First-principles data

r2SCAN gives NiCo₂Te₄ in C2/m, #12 an atomic volume of 20 Å^3/atom.

r2SCAN gives Ba₃P₃N₇ in P2/c, #13 an average Bader volume per Ba atom of 24.4 Å³, an average Bader volume per P atom of 3.5 Å³ and an average Bader volume per N atom of 16.0 Å³.

r2SCAN with HSE06 band edges gives an Al-on-Ti substitution in Sr₂TiO(PO₄)₂ in Cc, #9 (defect formation energy minimized over growth conditions) (remark: further charges may be stable) a formation energy E_f of the defect with charge +1 for a Fermi level at the top of the valence band of 1.26 eV and a formation energy E_f of the defect with charge -1 for a Fermi level at the top of the valence band of 2.51 eV.

r2SCAN shifted to the HSE06 gap predicts that Sr₂Bi₂O₅ in Ima2, #46 has a static refractive index n(0) of 2.20, a high-frequency dielectric constant of 4.82, an index of refraction at 589 nm of 2.31, a long-wavelength birefringence of 0.043, a birefringence Δn at 589 nm of 0.059 and an Abbe number of 12.

r2SCAN predicts that Hf₆Zn₅In in Immm, #71 has a width of the photon-energy range with hyperbolic dispersion of 0.00 eV and an absorptive part ε_2 of the interband dielectric function averaged from 800 to 2500 nm of 39.

r2SCAN predicts that PbNbNO₂ in P4/mmm, #123 has a D_calc of 8.588 g/cm^3, a ⟨d_NN⟩ of 2.190 Å, an a-axis length of 4.025 Å, a unit-cell edge length c of 4.131 Å and an avg. NN distance at the Nb site (6 neighbors) of 2.030 Å.

LAK predicts that AlBN2 in R3m (at 3 GPa) has a computed band gap of 4.3 eV.

r2SCAN predicts that MgZrCu in I4mm, #107 has a Zr 4d orbital occupancy per atom of 3.4, an occupied Zr 4d band center relative to the Fermi level of -1.54 eV, a Cu 3d orbital occupancy per atom of 9.7 and an occupied Cu 3d band center relative to the Fermi level of -3.21 eV.

r2SCAN predicts that Al2CrS4 in P-1 has a c_V(298 K) of 0.650 J/(g K).

r2SCAN shifted to the HSE06 gap + spin-orbit coupling predicts that BiSnO₂F in P2₁/m, #11 has a computed excess of the optical onset over the energy gap of 0.48 eV, a threshold energy for direct absorption of 10 per micrometer of 2.90 eV, a 589 nm absorption coefficient due to k-conserving transitions of 0.00 per μm and an ideal solar conversion efficiency of a 0.5 micron thick PV cell without phonon-assisted absorption of 6.8 %.

PBEsol gives Sr₂TiIrO₆ in C2/m, #12 (keeping the Sr₂HfIrO₆ lattice) a B_0 of 137 GPa.

HSE06 predicts that n-type conduction in cubic Rb₂KHoF₆ has a maximum PF/τ at 300 K of 3.1 ×10¹⁰ W/(m K² s), a maximum PF/τ at 600 K of 8.5 ×10¹⁰ W/(m K² s) and a maximum PF/τ at 900 K of 15 ×10¹⁰ W/(m K² s).